DFT results

| formula | symmetry | case | functional | remark | E_vac − E_VBM [eV] | experiment |
|---|---|---|---|---|---|---|
| K₂LiAlH₆(0001) | R-3m | a half-occupied layer of Li termination above K, from the bulk band edges | DFT-HSE06 | - | 3.91 | - |
| witherite (BaCO3) | Pnma | (100) surface, ending in CO3 over 2 Ba, from the bulk band edges | DFT-r2SCAN | - | 5.93 | - |
| KNbMoO₆(110) | P4bm | - | DFT-PBEsol | - | 5.91 | - |
| SnBiSbTe4 | - | sheet | DFT (LDA) | - | 5.20 | - |
| YPtSb | F-43m | (110) surface, ending in YPtSb over YPtSb, from the bulk band edges | DFT-r2SCAN | - | 3.71 | - |
| K₂CdSnS₄(100) | C2 | 7.1 Å slab | DFT (LDA) | - | 5.59 | - |
| CaZn(CO₃)₂(01-12) | R-3 | a half-occupied layer of O termination above C, O, a half-occupied layer of O and CaZn, from the bulk band edges | DFT-HSE06 | - | 8.40 | - |
| spurrite Ca₅Si₂O₈(CO₃) | - | (100)-oriented surface, a half-occupied layer of Ca termination above O, O, C, 2 O, O, Ca, Si, Ca, 2 O, 2 O, Ca, Si, Ca, O, 2 O, C, O, O, 2 Ca and O, from the bulk band edges | DFT-HSE06 | - | 4.95 | - |
| Na₃LiP₂O₇(010) | C222₁ | Li termination above a half-occupied layer of Na and 2 O, from the bulk band edges | DFT-r2SCAN | - | 5.61 | - |
| copper(I) oxide(001) | I4₁/amd | Cu termination above O, from the bulk band edges | DFT-HSE06 | - | 5.65 | Cu2O (Pn-3m): surface ionisation energy 5.4 eV |
| SrSe₂F₁₀(40-1) | C2/c | a half-occupied layer of F termination above SeF, F, F, a half-occupied layer of F, Sr, 2 F, F, F, SeF, SeF, F, F, 2 F and Sr, from the bulk band edges | r2SCAN+rVV10 | - | 8.30 | - |
| Cs₂HgSnTe₄(100) | I-42m | 9.0 Å slab | SG4 | - | 5.01 | - |
| HgGa₂Se₂ | - | (010) film, ~9 Å thick ({11-20} of the parent hexagonal lattice), outermost Se replaced by Te | DFT-HSE06 | - | 5.02 | - |
| LiSb₃O₈(001) | P2₁/c | - | DFT-r2SCAN | - | 7.60 | - |
| Li₃InP₂(101) | P4₂/nmc | - | DFT-r2SCAN | - | 3.84 | - |
| antiferroelectric sodium cyanide(111) | Pmmn | N termination above Na, from the bulk band edges | DFT-r2SCAN | - | 7.11 | - |
| double perovskite barium manganese tungstate(100) | - | O termination above 2 Ba, from the bulk band edges | r2SCAN+U | - | 3.24 | - |
| In₂Ga₃N₃As₂(010) | Cm | 7.2 Å slab | DFT-HSE06 | - | 5.50 | - |
| Al₂CS(210) | Pna2₁ | - | DFT-r2SCAN | - | 4.57 | - |
| MgRh₂SnO₆(0001) | R3 | Rh termination above 3 O and Mg, from the bulk band edges | DFT-HSE06 | - | 7.04 | - |
| LiSm2IrO6 | P21/c | (10-2) surface | DFT-r2SCAN | 4f levels left out | 4.07 | - |
| ScInTe₃(010) | Cmc2₁ | - | DFT-r2SCAN | - | 5.49 | - |
| monoclinic barium orthotitanate(001) | - | Ba termination above O, from the bulk band edges | DFT-HSE06 | - | 5.05 | - |
| Ga5NAs4 | Imm2 | (100) surface, 7.7 Å film | DFT (LDA) | - | 5.33 | - |